Computed values

Task: estimate the r²SCAN with HSE06 band edges result for a native Sr interstitial (Sr_i) in tetragonal SrMoO4 (remark: further charges may be stable).
Answer: unpaired electron number in the q = +2 state 0.00, unpaired electron number in the q = +1 state 1 and unpaired electron number in the q = 0 state 2

Q: What does r²SCAN+rVV10 give for LaAg3Cl6 (#148)?
A: The volume per atom is 26.1 Å^3/atom.

Q: What does r²SCAN+rVV10 give for CuZn(110) on BeO(10−10) (wurtzite structure) (remark: this method failed a lab check: a work of adhesion's change between two substrates)?
A: The work of separation (WoS) is 0.62 J m-2, the work of adhesion (capped at twice the metal surface energy) is 0.62 J m-2 and the contact angle θ is 128 degrees.

Q: What does hybrid DFT (HSE06) give for CsIn3 (#119) (under uniaxial strain of -1.5% in the [001] direction, other dimensions fixed)?
A: The calculated energy band gap is 0.25 eV.

Q: What does r²SCAN+rVV10 give for SrLaAuSTe2 (#63) ((001)-plane biaxial strain: +0.8%)?
A: The energy difference ΔE with respect to the unstrained lattice is 1.090 meV/atom and the average in-plane stress (σ_xx + σ_yy)/2 (tensile > 0) is 0.746 GPa.

Q: What does r²SCAN+rVV10 with HSE06 band edges give for ordered Hg0.25Cd0.75Te (#215)?
A: The p-type doping limit above the VBM is -0.16 eV and the E_C − E_F at the n-type dopability limit is -0.17 eV.

Q: What does DFT (r2SCAN) give for HfCuIn (#63)?
A: The ρ × λ (worst axis) is 28.6 ×10⁻¹⁶ Ω m².

Q: What does r²SCAN with HSE06 band edges give for F on the O site (F_O) in Mg3TeO6 (#148) (18f site at (0.03, 0.2, 0.4), most favorable growth conditions for the defect) (remark: further charges may be stable)?
A: The formation energy at the VBM for charge state +1 is -1.94 eV, the formation energy at the VBM for charge state 0 is 1.90 eV and the formation energy at the VBM for charge state -1 is 5.74 eV.

Task: estimate the hybrid DFT (HSE06) result for C on O's site next to N on O's site in monoclinic HfO2 (P21/c) (remark: a level of C_O–N_O may be missing).
Answer: net spin magnetic moment m_s at defect charge +3 0 μB, net spin magnetic moment m_s at defect charge +2 1 μB, net spin magnetic moment m_s at defect charge +1 0 μB and net spin magnetic moment m_s at defect charge -3 0 μB

Task: estimate the DFT (r2SCAN) result for NbCr3Ga2C2 (P3m1).
Answer: wavelength of the dip in R(λ) 700 nm and reflectivity at the dip 48 %

Q: What does hybrid DFT (HSE06) give for Tl2VF6 (Immm)?
A: The calculated energy band gap is 3.03 eV.

Q: What does DFT (r2SCAN) give for Sc4Mg3Al (#166)?
A: The hyperbolic window width is 0.00 eV and the mean imaginary part of the interband dielectric function from 800 to 2500 nm is 23.